* Ca8RhAu2 [C2/m, #12]: r²SCAN unscreened Drude ħω_p 2.90 eV, lowest principal unscreened plasma frequency 2.61 eV, lowest volume plasmon energy E_p 10.16 eV, LSPR quality factor −ε′/ε″ (λ = 633 nm) 0.54, solar absorptivity of the opaque material 39 %, visible light transmittance of a 10 nm film 43 %
* Ti3InO [Pm-3m, #221]: r²SCAN unscreened Drude ħω_p 3.89 eV, lowest volume plasmon energy E_p 8.40 eV, solar absorptivity of the opaque material 45 %, visible light transmittance of a 10 nm film 19 %, interband ε_2 averaged over 800–2500 nm 22
* Ca2Pd4Ga3Al [P-4m2, #115]: r²SCAN unscreened Drude ħω_p 4.73 eV, lowest principal unscreened plasma frequency 4.24 eV, lowest volume plasmon energy E_p 11.22 eV, LSPR quality factor −ε′/ε″ (λ = 633 nm) 1.4, solar absorptivity of the opaque material 27 %, visible light transmittance of a 10 nm film 39 %
* CuAuAl2 [Pmm2, #25]: r²SCAN unscreened Drude ħω_p 6.38 eV, lowest principal unscreened plasma frequency 5.93 eV, lowest volume plasmon energy E_p 16.47 eV, LSPR quality factor −ε′/ε″ (λ = 633 nm) 0.60, solar absorptivity of the opaque material 28 %, visible light transmittance of a 10 nm film 16 %
* Hf2Ni5Cu2 [C2/m]: r²SCAN unscreened Drude ħω_p 3.60 eV, lowest principal unscreened plasma frequency 2.53 eV, lowest volume plasmon energy E_p 15.30 eV, LSPR quality factor −ε′/ε″ (λ = 633 nm) 0.31, solar absorptivity of the opaque material 37 %, visible light transmittance of a 10 nm film 22 %
* Sr2Cu6P5 [I4/mmm, #139]: r²SCAN unscreened Drude ħω_p 3.07 eV, lowest principal unscreened plasma frequency 2.68 eV, lowest volume plasmon energy E_p 16.53 eV, solar absorptivity of the opaque material 58 %, visible light transmittance of a 10 nm film 33 %, bandwidth of hyperbolic dispersion 0.00 eV
* La2Mg6In3 [P-62m]: r²SCAN unscreened Drude ħω_p 2.93 eV, lowest principal unscreened plasma frequency 2.76 eV, lowest volume plasmon energy E_p 11.25 eV, LSPR quality factor −ε′/ε″ (λ = 633 nm) 0.30, solar absorptivity of the opaque material 39 %, visible light transmittance of a 10 nm film 25 %
* Y5ScIn6 [Immm]: r²SCAN unscreened Drude ħω_p 3.52 eV, lowest principal unscreened plasma frequency 3.43 eV, lowest volume plasmon energy E_p 12.52 eV, LSPR quality factor −ε′/ε″ (λ = 633 nm) 0.10, solar absorptivity of the opaque material 40 %, visible light transmittance of a 10 nm film 19 %
* Ce2Rh6P [Fm-3m, #225]: r²SCAN unscreened Drude ħω_p 2.95 eV, lowest volume plasmon energy E_p 12.02 eV, solar absorptivity of the opaque material 45 %, visible light transmittance of a 10 nm film 15 %, interband ε_2 averaged over 800–2500 nm 36
* SrAu11Ge [C2/m, #12]: r²SCAN unscreened Drude ħω_p 4.68 eV, lowest principal unscreened plasma frequency 4.34 eV, LSPR quality factor −ε′/ε″ (λ = 633 nm) 0.82, solar absorptivity of the opaque material 31 %, visible light transmittance of a 10 nm film 34 %, bandwidth of hyperbolic dispersion 0.00 eV
* Hf4SiN3 [P63/mmc, #194]: r²SCAN unscreened Drude ħω_p 4.78 eV, lowest principal unscreened plasma frequency 4.57 eV, lowest volume plasmon energy E_p 18.74 eV, LSPR quality factor −ε′/ε″ (λ = 633 nm) 0.44, solar absorptivity of the opaque material 32 %, visible light transmittance of a 10 nm film 20 %
* Mg6GaO8 [Fm-3m, #225]: r²SCAN unscreened Drude ħω_p 1.02 eV, lowest volume plasmon energy E_p 1.17 eV, width of the transparent region above the plasmon frequency 0.00 eV, solar absorptivity of the opaque material 87 %, visible light transmittance of a 10 nm film 93 %, interband ε_2 averaged over 800–2500 nm 2.3
* Cr3GeN [P-421m]: r²SCAN unscreened Drude ħω_p 2.04 eV, lowest principal unscreened plasma frequency 1.45 eV, lowest volume plasmon energy E_p 16.41 eV, solar absorptivity of the opaque material 48 %, visible light transmittance of a 10 nm film 28 %, bandwidth of hyperbolic dispersion 0.00 eV
* LiY2AlO [P4/mmm, #123]: r²SCAN unscreened Drude ħω_p 1.89 eV, lowest principal unscreened plasma frequency 1.60 eV, lowest volume plasmon energy E_p 11.19 eV, solar absorptivity of the opaque material 53 %, visible light transmittance of a 10 nm film 35 %, bandwidth of hyperbolic dispersion 0.00 eV
* ZrPo [P63/mmc, #194]: r²SCAN unscreened Drude ħω_p 2.65 eV, lowest principal unscreened plasma frequency 2.60 eV, lowest volume plasmon energy E_p 17.44 eV, solar absorptivity of the opaque material 46 %, visible light transmittance of a 10 nm film 26 %, bandwidth of hyperbolic dispersion 0.00 eV
* CaAu4Al2 [I4/mmm, #139]: r²SCAN unscreened Drude ħω_p 5.73 eV, lowest principal unscreened plasma frequency 5.13 eV, lowest volume plasmon energy E_p 11.82 eV, LSPR quality factor −ε′/ε″ (λ = 633 nm) 0.71, solar absorptivity of the opaque material 31 %, visible light transmittance of a 10 nm film 25 %
* TiNi9Sb2 [P4/mmm, #123]: r²SCAN unscreened Drude ħω_p 2.71 eV, lowest principal unscreened plasma frequency 1.81 eV, lowest volume plasmon energy E_p 16.35 eV, LSPR quality factor −ε′/ε″ (λ = 633 nm) 0.26, solar absorptivity of the opaque material 39 %, visible light transmittance of a 10 nm film 21 %
* YRh2Ga2 [I4/mmm, #139]: r²SCAN unscreened Drude ħω_p 5.08 eV, lowest principal unscreened plasma frequency 4.43 eV, lowest volume plasmon energy E_p 14.37 eV, LSPR quality factor −ε′/ε″ (λ = 633 nm) 0.08, solar absorptivity of the opaque material 41 %, visible light transmittance of a 10 nm film 27 %
* La2Ni4InAl [P-3m1]: r²SCAN unscreened Drude ħω_p 4.28 eV, lowest principal unscreened plasma frequency 3.23 eV, lowest volume plasmon energy E_p 12.31 eV, LSPR quality factor −ε′/ε″ (λ = 633 nm) 0.22, solar absorptivity of the opaque material 41 %, visible light transmittance of a 10 nm film 30 %
* Mg2NiGe [P63/mmc, #194]: r²SCAN unscreened Drude ħω_p 4.68 eV, lowest principal unscreened plasma frequency 3.04 eV, lowest volume plasmon energy E_p 15.05 eV, solar absorptivity of the opaque material 46 %, visible light transmittance of a 10 nm film 22 %, bandwidth of hyperbolic dispersion 0.16 eV
* RhGa3 [P42/mnm, #136]: r²SCAN unscreened Drude ħω_p 1.86 eV, lowest principal unscreened plasma frequency 1.58 eV, lowest volume plasmon energy E_p 14.11 eV, solar absorptivity of the opaque material 49 %, visible light transmittance of a 10 nm film 17 %, bandwidth of hyperbolic dispersion 0.00 eV
* ScTiPt2Cu2Al2 [P-4m2]: r²SCAN unscreened Drude ħω_p 3.55 eV, lowest principal unscreened plasma frequency 3.49 eV, lowest volume plasmon energy E_p 15.54 eV, LSPR quality factor −ε′/ε″ (λ = 633 nm) 0.01, solar absorptivity of the opaque material 48 %, visible light transmittance of a 10 nm film 29 %
* MnAl2 [Cmmm]: r²SCAN unscreened Drude ħω_p 3.24 eV, lowest principal unscreened plasma frequency 2.25 eV, lowest volume plasmon energy E_p 17.10 eV, solar absorptivity of the opaque material 40 %, visible light transmittance of a 10 nm film 16 %, bandwidth of hyperbolic dispersion 0.00 eV
* La3CuGa10 [Pmmm, #47]: r²SCAN unscreened Drude ħω_p 3.44 eV, lowest principal unscreened plasma frequency 2.06 eV, lowest volume plasmon energy E_p 13.55 eV, LSPR quality factor −ε′/ε″ (λ = 633 nm) 0.01, solar absorptivity of the opaque material 41 %, visible light transmittance of a 10 nm film 19 %